Calculated properties

According to DFT (r2SCAN), monoclinic NaTa$_2$Si$_2$O$_8$(PO$_4$) in Cc has a 2p orbital population per O atom (occupied states) of 5.0 and a centroid of the occupied O 2p PDOS (E$_{VBM}$ = 0) of -2.78 eV.
According to DFT (PBEsol), tetragonal Mg$_2$La$_2$Pd in I4/mmm (-1.5% biaxial strain in the (001) plane) (remark: without LO-TO splitting) has a top zone-centre optical mode of 221 1/cm.
According to DFT-LDA, hexagonal Kr in P6$_3$/mmc (at 1 GPa) has a volume of 34 Å³/atom.
According to DFT (r2SCAN), SrBeF4 in Pnma has a net spin moment of 0.0 Bohr magnetons per atom.
At the DFT (r2SCAN) level, tetragonal Ti$_2$Nb$_5$ in I4/mmm shows a fractional change in magnetic moment per fractional change in volume of 4.65 and a hydrostatic bulk modulus of 144 GPa.
According to r²SCAN+U, Ti5NbO12 in C2/m has a Nb-site V$_{zz}$ of -4.60 ×10²¹ V/m², an EFG asymmetry parameter η at the Nb site of 0.72, an unsigned quadrupole coupling constant (QCC) of Nb of 35.6 MHz and a highest pure quadrupole resonance frequency of niobium of 5.67 MHz.
According to DFT (r2SCAN), orthorhombic ZrNiRhPt in Pmmm (remark: metallic, and in good metals electrons carry most of the heat) has a B/G ratio of 2.01, a longitudinal acoustic velocity of 5.37 km/s, a transverse speed of sound of 2.94 km/s, an average elastic wave velocity v$_m$ of 3.27 km/s, a Debye temp. of 397 K and a κ$_{min}$ of 1.0 W m⁻¹ K⁻¹.
According to DFT (PBEsol), tetragonal Ti$_2$WRh$_3$ in P4/mmm has an electronic DOS in a window of about ±0.2 eV centered on the Fermi energy of 0.890 states/eV per atom, a G$_{Hill}$ of 82.46 GPa, a polycrystalline Young's modulus (Hill) of 222.3 GPa, an elastic stiffness c11 of 400.5 GPa, an elastic stiffness c12 of 134.6 GPa and an elastic stiffness c13 of 191.9 GPa.
At the DFT (r2SCAN) level, orthorhombic Sr$_2$Pt$_2$In in Immm shows a real permittivity ε′ at 633 nm of -2.2 and an ε″(633 nm) of 11.
According to hybrid DFT (HSE06), Si substituting for Ga in MnGa2SbO8 in Cmmm (1 in 4) has a net magnetic moment of the simulation cell (spin only) of 5 μ_B and a largest atomic spin magnetic moment of 2.937 μ_B.
At the DFT (r2SCAN) level, the complex formed by Hf-site In and O-site S (In$_{Hf}$–S$_{O}$) in baddeleyite-type HfO$_2$ (remark: a level of In_Hf–S_O may be missing) shows a metastable (4+/3+) CTL above the VBM of -0.06 eV, a metastable (3+/2+) CTL above the VBM of 1.40 eV, a metastable (2+/+) CTL above the VBM of 0.61 eV, a metastable (+/0) CTL above the VBM of 1.78 eV and a metastable acceptor ionization energy (0/−) of 0.99 eV.
According to PET-OMAD-S (machine-learned potential), rhombohedral Pb$_3$Sn$_2$S$_4$Se in R3m has an elastic stiffness c44 of 45.72 GPa, a Hill-averaged Poisson ratio of 0.296, a longitudinal sound velocity v$_l$ (polycrystalline) of 3.507 km/s, a transverse wave speed c$_T$ in a polycrystalline solid of 1.889 km/s and a Debye temperature derived from elastic moduli of 213.6 K.
At the DFT (r2SCAN) level, the (10-10) surface of Zr6RuTe2 in P-62m (ending in Zr over Te) shows an E$_{vac}$ − E$_F$ of 3.7 eV.
At the PBEsol+DMFT level, trigonal MgCdMn$_4$Te$_6$ in P3m1 (remark: not the ground state) shows a maximum long-time d-shell magnetic moment in the paramagnetic phase of 4.825 μ_B and a highest instantaneous on-site magnetic moment of the d electrons of 4.843 μ_B.
According to DFT (r2SCAN), BaThP2O8 in C2/c (300 K) has a κ$_L$ of 1.4 W m⁻¹ K⁻¹, an isotope-pure lattice thermal conductivity (LTC) of 1.4 W m⁻¹ K⁻¹, a polycrystalline lattice thermal conductivity (100 nm grain size) of 1.2 W m⁻¹ K⁻¹, a thermal diffusivity due to phonons of 0.66 mm²/s, a C$_V$ of 2.09 MJ/(m³ K) and a specific-heat-weighted anharmonic phonon linewidth in percent of frequency of 2.8.
According to DFT (r2SCAN), YSn3 in Amm2 has a real permittivity ε′ at 633 nm of -12 and an ε″(633 nm) of 26.
According to hybrid DFT (HSE06), cubic Ca$_3$GeO$_5$ in P$\bar{4}$3m (-1.5% biaxial strain in the (001) plane) (remark: doubtful) has a directional harmonic mean hole mass ⟨1/m$_h$*⟩⁻¹ of 2.228 mₑ.
At the hybrid DFT (HSE06) level, Na3NiGa2O6 in C2/m shows a max abs(m) in Ni atomic spheres of 0.90 μ_B.
According to DFT (r2SCAN), rhombohedral MgZnPt$_2$O$_6$ in R3 has a lattice parameter a of 5.183 Å, a lattice parameter c of 13.61 Å, a mass density of 9.062 g/cm³ and a mean nearest-neighbour (NN) spacing of 1.998 Å.
At the DFT (r2SCAN) level, triclinic Li$_7$NbO$_6$ in P1 shows a heat of formation of -2.3 eV per atom.
At the r²SCAN with HSE06 band edges level, H in an interstitial position (H$_{i}$) in tetragonal BaAg$_2$O$_2$ in I4$_1$/amd (remark: further charges may be stable) shows a (+/−) CTL above the VBM of 2.27 eV and a (+/−) CTL below the CBM of 0.79 eV.
According to r²SCAN with HSE06 band edges, N on O's site in BiSnSbO6 in P-31c (in the growth that favours it most) has a formation energy with the Fermi level at midgap of 2.80 eV.
When BN (P63/mmc) is measured, the thermal conductivity is 25.1 W/(m K) (hexagonal, ceramic). At the r²SCAN+rVV10 level, hexagonal BN (at 300 K) shows a κ$_L$ of 200 W m⁻¹ K⁻¹, an isotope-pure lattice thermal conductivity (LTC) of 250 W m⁻¹ K⁻¹, a polycrystalline lattice thermal conductivity (100 nm grain size) of 110 W m⁻¹ K⁻¹, a thermal diffusivity due to phonons of 110 mm²/s, a C$_V$ of 1.85 MJ/(m³ K) and a specific-heat-weighted anharmonic phonon linewidth in percent of frequency of 0.46.
At the DFT (r2SCAN) level, rhombohedral Sr$_3$Au$_8$Bi in R3m shows a DOS(E$_F$) (with SOC) of 0.38 per eV per atom.
According to DFT (r2SCAN), the rhombohedral Co$_3$RhSn$_3$Ge$_3$Te$_6$(3$\bar{1}$$\bar{2}$4) surface in R$\bar{3}$ (no spin) has a surface formation energy of 0.9 J m⁻².
At the DFT (PBEsol) level, HfNiPtPd in Pmmm shows a lowest zone-centre optic mode frequency (negative when imaginary) of 110.2 1/cm, an electron-phonon mass enhancement parameter λ of 0.050 and an electron mean free path (EMFP) at 300 K of 66.07 nm.
At the DFT (PBEsol) level, monoclinic CsHS in P2$_1$/m (on the lattice of CsHSe) shows a lowest zone-centre optic mode frequency (negative when imaginary) of 26.85 1/cm, a relative permittivity ε$_r$ (electronic contribution, averaged over directions) of 2.817 and a long-wavelength index of refraction (isotropic average) of 1.679.
According to DFT (r2SCAN), tetragonal BaMgPt$_2$In in I$\bar{4}$m2 has a resistivity × MFP, worst axis of 18.2 ×10⁻¹⁶ Ω m².
According to DFT (r2SCAN), hexagonal YCoP in P6$_3$/mmc has a volume of 17 Å³/atom.
At the r²SCAN+rVV10 level, orthorhombic C$_7$H$_8$N$_4$ in P2$_1$2$_1$2 shows an E$_{hull}$ of 214 meV per atom, a cohesive energy per atom of 4.83 eV per atom and a mass density of 1.46 g/cm³.
At the RS-DDH level, Sr2OPo in P4/nmm (+4.5% shear strain between [001] and [110]) shows a calculated energy band gap of 2.9 eV.
At the DFT (r2SCAN) level, a dilute solid solution of lanthanum in tetragonal ZrFe$_4$P$_2$ in P4$_2$/mnm (remark: it replaces Zr; with a chemical potential of -2.09 eV for the replaced atom) shows a solution energy relative to the elemental solute of -1.13 eV.